Computed values

With DD-RSH-CAM, we obtain for a missing zinc atom in tetragonal As4BeSn2Zn (I-4, No. 82) a (2+/+) charge transition level above the VBM of 0.16 eV and a (2+/+) charge transition level below the CBM of 1.06 eV. Calculations on oxygen-site boron in cubic dysprosium oxide with HSE06 (remark: further charges may be stable; 4f levels left out) yield a (3+/2+) charge transition level above the VBM of 3.61 eV, a (3+/2+) charge transition level below the CBM of 1.87 eV, a (2+/0) charge transition level above the VBM of 4.19 eV, a (2+/0) charge transition level below the CBM of 1.30 eV, a (0/-) charge transition level above the VBM of 4.35 eV and a (0/-) charge transition level below the CBM of 1.14 eV. With r2SCAN+rVV10 with HSE06 band edges, we obtain for a missing silver atom in monoclinic AgAs3K2Se6 (P2_1/c, No. 14) (remark: further charges may be stable) a (0/-) charge transition level above the VBM of 0.52 eV and a (0/-) charge transition level below the CBM of 1.62 eV. With r2SCAN with HSE06 band edges, we obtain for a missing mercury atom in tetragonal AlCuHg2S4 (I-4, No. 82) (2c (0, 0.5, 0.25)) a (0/-) charge transition level above the VBM of 0.23 eV, a (0/-) charge transition level below the CBM of 1.10 eV, a (-/2-) charge transition level above the VBM of 0.24 eV and a (-/2-) charge transition level below the CBM of 1.10 eV. With r²SCAN, we obtain for hafnium-site gallium next to hafnium-site yttrium in ordered Hf0.5Zr0.5O2 (Pc, No. 7) (ordered alloy structure) (remark: the host may rearrange around Ga_Hf–Y_Hf(+2); the host may rearrange around Ga_Hf–Y_Hf(+1)) a (2+/+) charge transition level above the VBM of -0.11 eV. Calculations on oxygen-site chlorine in tetragonal strontium tungstate with HSE06 (remark: further charges may be stable) yield a (+/0) charge transition level above the VBM of 3.89 eV and a (+/0) charge transition level below the CBM of 2.16 eV. With HSE06, we obtain for oxygen-site nitrogen in orthorhombic strontium orthogermanate (Sr2GeO4) (Pna2_1, No. 33) (position 4a, x/a = 0.25, y/b = 0.51, z/c = 0.36) a (3+/2+) charge transition level above the VBM of 0.69 eV, a (3+/2+) charge transition level below the CBM of 4.78 eV, a (0/-) charge transition level above the VBM of 2.58 eV and a (0/-) charge transition level below the CBM of 2.89 eV. Calculations on Ge vacancy in GeSiS4 (I-4) with r2SCAN with HSE06 band edges (remark: further charges may be stable) yield a (2+/0) charge transition level above the VBM of 1.03 eV, a (2+/0) charge transition level below the CBM of 2.55 eV, a (0/2-) charge transition level above the VBM of 2.51 eV and a (0/2-) charge transition level below the CBM of 1.07 eV. Calculations on Ce on Li's site in Li3BS3 (Pnma) (site 8d at 0.17 0.51 0.6) with HSE06 yield a (2+/+) charge transition level above the VBM of 2.35 eV, a (2+/+) charge transition level below the CBM of 1.78 eV, a (+/0) charge transition level above the VBM of 3.00 eV, a (+/0) charge transition level below the CBM of 1.13 eV, a (0/-) charge transition level above the VBM of 3.65 eV and a (0/-) charge transition level below the CBM of 0.48 eV. Calculations on a missing antimony atom in hexagonal perovskite Ba3MgO9Sb2 with r2SCAN with HSE06 band edges yield a (2+/+) charge transition level above the VBM of 1.20 eV, a (2+/+) charge transition level below the CBM of 3.61 eV, a (+/0) charge transition level above the VBM of 1.25 eV and a (+/0) charge transition level below the CBM of 3.57 eV. With r2SCAN with HSE06 band edges, we obtain for Cr on Sn's site in Li2ZnSnSe4 (Pc) a (+/0) charge transition level above the VBM of 0.28 eV, a (+/0) charge transition level below the CBM of 2.29 eV, a (0/-) charge transition level above the VBM of 1.69 eV and a (0/-) charge transition level below the CBM of 0.89 eV. With r2SCAN with HSE06 band edges, we obtain for phosphorus-site sulfur in orthorhombic Au2BaP4 (Fddd, No. 70) a (+/0) charge transition level above the VBM of 0.67 eV and a (+/0) charge transition level below the CBM of 0.01 eV. Calculations on titanium-site silver in rutile titanium dioxide (P4_2/mnm, No. 136) with DD-RSH-CAM yield a (2-/3-) charge transition level above the VBM of 2.14 eV and a (2-/3-) charge transition level below the CBM of 1.93 eV. With r2SCAN+rVV10 with HSE06 band edges, we obtain for a missing indium atom in monoclinic Ga2InTe3 (C2/m, No. 12) (remark: further charges may be stable) a (0/-) charge transition level above the VBM of 0.07 eV, a (0/-) charge transition level below the CBM of 1.54 eV, a (-/3-) charge transition level above the VBM of 1.40 eV and a (-/3-) charge transition level below the CBM of 0.22 eV. With HSE06, we obtain for hydrogen at an interstitial site in triclinic ordered Ga1.75Al0.25O3 (P-1, No. 2) (remark: further charges may be stable) a (+/-) charge transition level above the VBM of 4.31 eV and a (+/-) charge transition level below the CBM of 0.06 eV. With HSE06, we obtain for hydrogen at an interstitial site in a-Hf18.18Si18.18O45.45N18.18 (site-to-site average) (remark: this method failed its lab check in oxides; a learned potential made the glass; the carrier often lies away from the defect) a (+/0) charge transition level above the VBM of 3.61 eV, a (+/0) charge transition level below the CBM of 0.78 eV, a (0/-) charge transition level above the VBM of 2.19 eV and a (0/-) charge transition level below the CBM of 2.20 eV. With PBE0, we obtain for hafnium-site scandium next to hafnium-site titanium in baddeleyite-type hafnium oxide a (0/-) charge transition level above the VBM of 0.91 eV, a (-/2-) charge transition level above the VBM of 4.41 eV and a (2-/3-) charge transition level above the VBM of 5.87 eV. Calculations on an iron substitutional in diamond cubic silicon with r2SCAN with HSE06 band edges (remark: further charges may be stable) yield a (0/-) charge transition level above the VBM of 0.74 eV and a (0/-) charge transition level below the CBM of 0.40 eV. Calculations on P on N's site in w-BN (P63mc) with r2SCAN with HSE06 band edges yield a (+/0) charge transition level above the VBM of 0.64 eV and a (+/0) charge transition level below the CBM of 5.89 eV. Calculations on a missing magnesium atom in orthorhombic magnesium heptaboride (MgB7) (Imma, No. 74) (on the 4e position, fractional coordinates 0, 0.25, 0.63) with HSE06 yield a (0/-) charge transition level above the VBM of 0.67 eV, a (0/-) charge transition level below the CBM of 1.49 eV, a (-/2-) charge transition level above the VBM of 0.92 eV and a (-/2-) charge transition level below the CBM of 1.23 eV. Calculations on silicon-site nickel in 24R-silicon carbide (R3m, No. 160) (position 3a, x/a = 0, y/b = 0, z/c = 0.71) with HSE06 yield a (+/0) charge transition level above the VBM of 0.47 eV, a (+/0) charge transition level below the CBM of 2.14 eV, a (0/-) charge transition level above the VBM of 1.11 eV, a (0/-) charge transition level below the CBM of 1.50 eV, a (-/2-) charge transition level above the VBM of 2.46 eV and a (-/2-) charge transition level below the CBM of 0.15 eV. Calculations on molybdenum-site manganese in orthorhombic aluminum molybdate (Al2Mo3O12) (Pbcn, No. 60) (8d: 0.15, 0.1, 0.38) with r2SCAN with HSE06 band edges yield a (0/-) charge transition level above the VBM of 3.00 eV and a (0/-) charge transition level below the CBM of 2.29 eV. Calculations on a missing antimony atom in monoclinic IrPSb (P2_1/c, No. 14) with r2SCAN with HSE06 band edges yield a (2-/3-) charge transition level above the VBM of 1.28 eV and a (2-/3-) charge transition level below the CBM of 0.18 eV. With r2SCAN with HSE06 band edges, we obtain for Mg on Al's site in kyanite-type Al2GeO5 (P-1) (site 2i at 0.45 0.71 0.7) (remark: further charges may be stable) a (0/-) charge transition level above the VBM of 1.31 eV and a (0/-) charge transition level below the CBM of 4.72 eV.